r²SCAN gives SrCaAu$_{2}$P$_{2}$ (space group P$\bar{3}$m1, no. 164) a D(E$_{F}$) with spin-orbit interaction of 0.05 per eV per atom.

r²SCAN gives Mg$_{2}$AuIn$_{8}$ (space group P4/mmm, no. 123) a n(Au 5d) per atom summed over filled states of 9.6, an occupied Au 5d band center relative to the Fermi level of -5.32 eV, a n(In 5s) per atom summed over filled states of 1.3, an occupied In 5s band center relative to the Fermi level of -5.13 eV, a n(In 5p) per atom summed over filled states of 2.1 and an occupied In 5p band center relative to the Fermi level of -3.53 eV.

r2SCAN+rVV10 predicts that an Im$\bar{3}$m Li(110)/Cm ScAl$_{3}$N$_{4}$(010) [wurtzite (11-20)] junction has a shortest interatomic distance across the interface of 1.94 angstrom and an interface dipole of 0.300 eV.

r2SCAN and HSE06 predicts that CaNbSi$_{2}$O$_{7}$ (space group C2, no. 5) (remark: signs depend on the cell's orientation) has an e$_{14}$ component of the piezoelectric stress tensor of 0.31 C/m2, an e$_{16}$ component of the piezoelectric stress tensor of 0.30 C/m2, an e$_{21}$ component of the piezoelectric stress tensor of -0.18 C/m2, an e$_{22}$ component of the piezoelectric stress tensor of -0.21 C/m2, an e$_{23}$ component of the piezoelectric stress tensor of -0.20 C/m2 and an e$_{25}$ component of the piezoelectric stress tensor of 0.15 C/m2.

r²SCAN predicts that Ti$_{2}$TaGe$_{2}$ (space group P4/mbm, no. 127) has a plasma energy of 3.34 eV, a root-mean-square Fermi velocity of 3.97 ×10⁵ m/s, a ρ$_{0}$ × λ of 18.4 ×10⁻¹⁶ Ω m², an ω$_{p}$,min of 3.07 eV, an ω$_{p}$,max of 3.81 eV and a ρλ along the most favorable axis of 13.3 ×10⁻¹⁶ Ω m².

mBJ gives Li$_{5}$AgO$_{4}$ (space group C2/m, no. 12) a calculated VBM–CBM gap of 2.56 eV.

GGA-PBEsol gives rock-salt tin monophosphide (space group Fm$\bar{3}$m, no. 225) a ρ$_{calc}$ of 5.928 g/cm³, an average nearest-neighbor distance ⟨d$_{NN}$⟩ of 2.757 angstrom, an a-axis lattice constant of 5.515 angstrom and an average distance from the Sn site to its 6 nearest neighbors of 2.757 angstrom. In the lab, it shows a density of 5.86 g/cm³ (NaCl type, high-pressure phase quenched to ambient, powder X-ray diffraction) and a = 5.536 Å (NaCl type).

r²SCAN gives Cr$_{3}$In (space group Immm, no. 71) (remark: the magnetic order is undecided) a magnetic moment per atom of 0.00 μB/atom.

HSE predicts that Ta2Zn (space group Fmmm) (remark: doubtful: it includes the strain energy of another functional's geometry) has a formation enthalpy of -0.01 eV/atom.

r2SCAN shifted to the HSE06 gap predicts that NaTaSiO$_{5}$ (space group C2/c, no. 15) has a direct absorption onset at α = 1 μm⁻¹ of 5.68 eV, a calculated offset of the absorption onset above the band gap of 0.19 eV, a direct absorption onset at α = 10 μm⁻¹ of 5.98 eV, an α$_{dir}$(589 nm) of 0.00 per μm and a theoretical maximum power conversion efficiency of a 0.5 μm thick solar cell from direct absorption of 0.0 %.

a dielectric-dependent hybrid with spin–orbit coupling gives β-Al0.25Ga1.75O3/β-Ga2O3 on β-Al0.5Ga1.5O3(−201) (remark: this method failed a lab check: barrier for holes) a valence-band offset (β-Al$_{0.25}$Ga$_{1.75}$O$_{3}$ minus β-Ga$_{2}$O$_{3}$) of -0.019 eV.

HSE gives CuFeCr$_{4}$Se$_{8}$ (space group F$\bar{4}$3m, no. 216) a calculated VBM–CBM gap of 0.59 eV.

r2SCAN with HSE06 band edges predicts that a vacancy on the phosphorus sublattice (VP) in ordered Ga$_{0.25}$Al$_{0.75}$P (space group P$\bar{4}$3m, no. 215) (growth conditions giving the lowest defect formation energy) (remark: further charges may be stable) has an energy of formation for net charge -3 with the electron chemical potential at the VBM of 10.50 eV.

r2SCAN+rVV10 predicts that a P6$_{3}$/mmc Hf(10$\bar{1}$0)/P6$_{3}$mc ZnO(10$\bar{1}$0) junction (remark: this method failed a lab check: work of separation) has a W$_{sep}$ of 3.95 J m-2.

HSE predicts that Sb substituting for Ti in Cs2Ag2TiS4 (space group P42/mcm) (1 in 4) has a calculated ε(lowest unoccupied) − ε(highest occupied) of 0.756 eV, a cell spin magnetic moment of 1 Bohr magnetons and a maximum local spin moment of 0.157 Bohr magnetons.

r²SCAN gives thallium titanyl phosphate (space group Pnna, no. 52) a hole effective mass along [100] of 0.98 m_0, a hole effective mass along the c axis of 1.2 m_0 and an effective mass of holes in the b direction of 3.3 m_0.